formula	symmetry	system	functional	remark	result	lab value
In₂Fe	Fddd, no. 70	-	r2SCAN	not the ground state	DOS within ~0.2 eV of E_F 0.588 states/eV per atom; electron spin polarization in an energy window around E_F -38.54 %; maximum atom-resolved spin moment 2.653 Bohr magnetons	-
YAu2GaAl	P4/nmm	-	r2SCAN	-	D(E_F) 0.39 per eV per atom	-
rhombohedral sodium azide	-	-	SevenNet-0 (machine-learned potential)	-	minimum optical phonon frequency ω_min at the Γ point (imaginary modes negative) 143.1 cm^-1	-
BaTaNO2	P4mm	-	SevenNet-0+D3(BJ) (machine-learned potential)	-	E_form -2.45 eV/atom	-
AlGa₂Bi₂Sb₅	R3m, no. 160	-	r2SCAN	-	E_form 0.00 eV/atom	-
Y4N2S3	Pnnm	P on S's site, site 4g at 0.3 0.8 0, in the growth that favours it most	r2SCAN with HSE06 band edges	-	ΔE_f(q = 0) with the Fermi energy at the VBM 1.88 eV; ΔE_f(q = -1) with the Fermi energy at the VBM 2.52 eV	-
CrMo	Fd-3m	-	SCAN	doubtful: it includes the strain energy of another functional's geometry	E_form 0.22 eV/atom	-
(101̄1)-oriented Rh₆MgAs₄ surface	P6̄m2, no. 187	outermost layer Rh, subsurface Mg and, on the other side, outermost layer As, subsurface 2 Rh	r2SCAN	-	surface energy γ̄ (mean of top and bottom surfaces) 1.23 J m⁻²; azimuthally averaged mean surface stress (tensile > 0) 1.1 N/m	-
LiYBaTe₃	Cmcm, no. 63	-	PET-OMAD-S (machine-learned potential)	-	bulk elastic modulus 35 GPa	-
Pt₆RuTa₂	C2/m, no. 12	-	r2SCAN	-	reflectivity for light of wavelength 450 nm 56 %; reflectivity for light of wavelength 550 nm 56 %; reflectivity for light of wavelength 633 nm 60 %; reflectivity for light of wavelength 650 nm 61 %	-
Rb2Li14Pb3O14	Immm	-	r2SCAN	-	CBM effective mass 0.60 m_e	-
C₃H₅NTe₂	P1̄, no. 2	-	HSE06+BSE	-	binding energy E_bind of the lowest momentum-direct exciton 1.087 eV; lowest bright exciton energy 2.134 eV	-
NpK₂Se₃	C2/m, no. 12	-	r2SCAN+rVV10 shifted to the HSE06 gap	-	calculated absorption edge offset above E_g 0.02 eV; direct absorption edge (α = 10 μm⁻¹) 3.01 eV; coefficient of direct absorption for 589 nm light 0.00 per μm; ideal solar conversion efficiency of a 0.5 micron thick PV cell without phonon-assisted absorption 12.0 %	-
IrCs₂F₇	C2/c, no. 15	-	r2SCAN	-	average QTAIM charge of Cs 0.94 e; average QTAIM charge of Ir 2.43 e; average QTAIM charge of F -0.62 e	-
Sr₂Te₃	P1̄, no. 2	-	r2SCAN+rVV10	-	density ρ 4.98 g/cm3; energy above the lowest-energy combination of other phases 119 meV per atom; cohesion energy 3.79 eV/atom	-
TlVH	Pmm2, no. 25	-	r2SCAN	-	density ρ 9.25 g/cm3; energy above the lowest-energy combination of other phases 44 meV per atom; cohesion energy 3.17 eV/atom; electronic density of states at the Fermi level N(E_F) 0.27 per eV per atom	-
ZnTeO₃ (zinc tellurite)	Pnma, no. 62	-	r2SCAN	-	energy above hull (E_hull) 78 meV per atom; cohesion energy 3.70 eV/atom; density ρ 5.76 g/cm3; DFT+SOC formation energy -1.239 eV/atom	ZnTeO3 (Pbca): density 5.31 g/cm³ (experimental, not X-ray density), formation enthalpy -1.487 eV/atom (crystalline)
Nb (niobium metal)	P6₃/mmc, no. 194	-	r2SCAN	-	CIELAB lightness L* 84; a* value -1; yellowness (b*) 3; chroma (C*_ab) 3	-
AlAg₃	P6₃/mmc, no. 194	-	SevenNet-0 (machine-learned potential)	-	E_form -0.08 eV/atom	-
TiSi2-type Al₂Ru	-	-	r2SCAN with spin–orbit coupling	The undoped crystal's own electrons and holes change the coefficient by 10 μV/K or more up to 10¹⁸ per cm³ at 300 K, up to 10¹⁹ at 600 K and up to 10¹⁹ at 900 K, and the second set's often at heavier doping and lower temperature too. Those values hang on the gap, and on giving electrons and holes the same relaxation time. HSE06 gives these bands a gap of 0.58 eV	σ_a/τ (undoped, 300 K) 0.17 ×10¹⁸ per Ω m s; σ_a/τ (undoped, 600 K) 2.0 ×10¹⁸ per Ω m s; σ_a/τ (undoped, 900 K) 5.5 ×10¹⁸ per Ω m s; σ_bb/τ at zero doping and T = 300 K 0.084 ×10¹⁸ per Ω m s; σ_bb/τ at zero doping and T = 600 K 1.0 ×10¹⁸ per Ω m s; σ_bb/τ at zero doping and T = 900 K 2.9 ×10¹⁸ per Ω m s	-
Sn₂Rh₂SrBa	P4mm, no. 99	-	r2SCAN	-	magnetic moment on the rhodium atom 0.16 Bohr magnetons	-
MnPbCaBr₆	P3̄1c, no. 163	-	r2SCAN+U+rVV10	-	CBM effective mass 0.76 m_e	-
CsNpS₂O₈	P2₁/c, no. 14	-	r2SCAN	-	conduction-band density-of-states effective mass 20 m_e; 300 K effective density of conduction-band states N_C 2.2e+21 per cm³; separation between the lowest conduction band and the next one of the same spin 0.00 eV; opposite-spin CB edge relative to the overall CB minimum 0.82 eV; hole density-of-states effective mass 20 m_e; valence band effective density of states N_v at room temperature 2.3e+21 per cm³	-
MnOF	Imma, no. 74	at 300 K	r2SCAN+U	-	median speed of heat-carrying phonons along the highest-κ direction 4.2 km/s; median phonon lifetime (heat-carrying modes, κ_max direction) 5.7 ps	-
SrPo	Fm-3m	-	r2SCAN+rVV10	-	Pugh's ratio B/G 1.59; longitudinal sound velocity 3.11 km/s; shear-wave speed c_s 1.82 km/s; average speed of sound 2.02 km/s; T_D 176 K; minimum lattice thermal conductivity 0.32 W/m-K	-
Fm-3m Ag(110) on R-3m RbLuSe2(0001), fit 2	-	-	r2SCAN+rVV10	this method failed a lab check: work of separation	ideal work of separation (W_sep) 0.379 J m⁻²	-
Am₂CuKS₄	Cmcm, no. 63	-	r2SCAN	-	magnetic moment on the copper atom -0.15 Bohr magnetons; magnetic moment on the americium atom 5.93 Bohr magnetons	-
ThPo2I2	C2/m	-	r2SCAN+rVV10	-	minimum Po–Po interatomic distance 2.92 Å; nearest-neighbour bond length d(Th–I) 3.16 Å	-
AgAlS₂ (silver aluminum disulfide)	Pna2₁, no. 33	-	r2SCAN	signs depend on the cell's orientation	purely electronic Pockels coefficient r33 0.65 pm/V; purely electronic Pockels coefficient r42 -0.25 pm/V; purely electronic Pockels coefficient r23 -0.26 pm/V; purely electronic Pockels coefficient r51 -0.19 pm/V; purely electronic Pockels coefficient r13 -0.20 pm/V	-
MgCdS2	R-3m	-	HSE06	-	calculated smallest direct band-gap energy E_g,dir 2.62 eV; calculated band gap in the presence of spin-orbit coupling 2.39 eV	-
Cd(OH)Cl (cadmium chloride hydroxide)	P3̄m1, no. 164	-	r2SCAN+rVV10, without spin-orbit coupling, over all directions	-	CBM effective mass 0.39 m_e	-
Ca2RhAl3	P63/mmc	-	r2SCAN	-	V/N 19.7 Å³ per atom	-